* NbMg<sub>2</sub>As<sub>3</sub> (space group Cmc2<sub>1</sub>): DFT-LDA reflectivity at 589 nm 45.98 %, refractive index at a wavelength of 589 nm 2.917, k (589 nm) 2.502, refractive index at a wavelength of 193 nm 1.257, k (193 nm) 2.248
* Ni<sub>2</sub>MnNb (space group I4/mmm): r2SCAN meta-GGA reflectivity at 589 nm 56.10 %, refractive index at a wavelength of 589 nm 4.393, k (589 nm) 3.309, refractive index at a wavelength of 193 nm 0.858, k (193 nm) 2.285
* Al<sub>5</sub>AgTi<sub>4</sub> (space group P4/mmm), uniaxially strained by +2.4% along [001], zero transverse strain: r2SCAN meta-GGA reflectivity at 589 nm 51.16 %, refractive index at a wavelength of 589 nm 3.110, k (589 nm) 2.929, refractive index at a wavelength of 193 nm 1.382, k (193 nm) 2.642